Computed values

With r2SCAN, we obtain for maldonite (Au2Bi) a reflectance trough wavelength of 580 nm and a minimum reflectance of the dip of 51 %.